- KBrF₆ (space group R3̄m, no. 166): DFT-r2SCAN energy above hull 0.0 meV/atom, cohesive energy 2.49 eV/atom, density 3.20 g/cm³
- CaNa₆I₈ (space group Fm3̄m, no. 225): r2SCAN+rVV10 energy above hull 1 meV/atom, cohesive energy 2.92 eV/atom, density 3.81 g/cm³, formation energy with spin-orbit coupling -1.531 eV/atom
- RbKN₂O₆ (space group C2/c, no. 15): DFT-r2SCAN energy above hull 8 meV/atom, cohesive energy 3.87 eV/atom, density 2.41 g/cm³
- AgLaSe₂ (space group Pm, no. 6): r2SCAN+rVV10 energy above hull 111 meV/atom, cohesive energy 4.62 eV/atom, density 6.56 g/cm³
- ScCuCaS₃ (space group Cmcm, no. 63): DFT-r2SCAN energy above hull 2 meV/atom, cohesive energy 4.96 eV/atom, density 3.58 g/cm³
- Cu2MnGeS4 (space group Pmn21): DFT-r2SCAN energy above hull 0.0 meV/atom, cohesive energy 3.93 eV/atom, density 4.18 g/cm³; vs observed: density = 4.0999 g/cm³ (orthorhombic, X-ray density)
- FrAsCl₆ (space group C2/c, no. 15): r2SCAN+rVV10 energy above hull 0.0 meV/atom, density 3.74 g/cm³, formation energy with spin-orbit coupling -1.141 eV/atom
- CrBa₂F₆ (space group P2₁/c, no. 14): r2SCAN+U energy above hull 83 meV/atom, density 4.65 g/cm³
- Sc₂CeCs₂S₆ (space group C2/m, no. 12): r2SCAN+rVV10 energy above hull 10 meV/atom, cohesive energy 5.02 eV/atom, density 3.61 g/cm³
- GaLiP₂Se₆ (space group P3̄1c, no. 163): r2SCAN+rVV10 energy above hull 0.0 meV/atom, cohesive energy 3.29 eV/atom, density 4.42 g/cm³
- InCdSbTe (space group R3m, no. 160): r2SCAN+rVV10 energy above hull 17 meV/atom, cohesive energy 2.66 eV/atom, density 5.70 g/cm³, formation energy with spin-orbit coupling -0.339 eV/atom
- Li2Ag2TiS4 (space group I-42m): DFT-r2SCAN energy above hull 8 meV/atom, cohesive energy 3.89 eV/atom, density 3.55 g/cm³
- ScK₂CsF₆ (space group P2₁/c, no. 14): DFT-r2SCAN energy above hull 40 meV/atom, cohesive energy 4.71 eV/atom, density 3.21 g/cm³
- NiP₅O₁₄ (space group P2₁/c, no. 14): r2SCAN+U energy above hull 64 meV/atom, density 2.88 g/cm³
- OsRuTiSi (space group F4̄3m, no. 216): DFT-r2SCAN energy above hull 0.0 meV/atom, cohesive energy 6.78 eV/atom, density 11.39 g/cm³, formation energy with spin-orbit coupling -0.824 eV/atom
- CuGdOSe (space group P4/nmm, no. 129): DFT-r2SCAN energy above hull 0.0 meV/atom, cohesive energy 5.47 eV/atom, density 7.85 g/cm³
- TiMnBi₂O₆ (space group R3, no. 146): r2SCAN+U energy above hull 22 meV/atom, density 7.77 g/cm³, formation energy with spin-orbit coupling -1.993 eV/atom
- α-ZrBaF₆: DFT-r2SCAN energy above hull 0.0 meV/atom, cohesive energy 5.80 eV/atom, density 5.01 g/cm³
- monoclinic Al₂Nd₄O₉: DFT-r2SCAN (remark: 4f levels left out) energy above hull 23 meV/atom, density 5.68 g/cm³
- KHgScCl6 (space group P-31c): r2SCAN+rVV10 energy above hull 26 meV/atom, cohesive energy 3.43 eV/atom, density 3.22 g/cm³, formation energy with spin-orbit coupling -1.898 eV/atom
- ThS₂ (space group Fm3̄m, no. 225): DFT-r2SCAN energy above hull 0.0 meV/atom, cohesive energy 6.26 eV/atom, density 6.60 g/cm³, formation energy with spin-orbit coupling -2.309 eV/atom; vs observed: ThS2 (Pnma): cohesive energy = 6.15 eV per atom (heats of formation), density = 7.3 g/cm³ (pycnometry), formation enthalpy = -2.164 eV/atom (298 K)
- C₁₁H₁₂N₂O₉ (space group P1̄, no. 2): r2SCAN+rVV10 energy above hull 414 meV/atom, cohesive energy 4.72 eV/atom, density 1.74 g/cm³
- CaCo2Si4O12 (space group C2): r2SCAN+U energy above hull 73 meV/atom, density 3.61 g/cm³
- β-Zn₃BO₇P: DFT-r2SCAN energy above hull 4 meV/atom, cohesive energy 4.94 eV/atom, density 4.35 g/cm³; vs observed: density = 4.34 g/cm³ (β, hexagonal, calculated from X-ray cell)